YCuSn [P63mc] / r2SCAN / density: 6.98 g/cm³ / cohesive energy: 4.43 eV/atom / states at Fermi level: 0.12 per eV per atom
Li2ZnSiO4 [C2221], start: r²SCAN / GW (G₀W₀@r2SCAN) / calculated band gap: 7.16 eV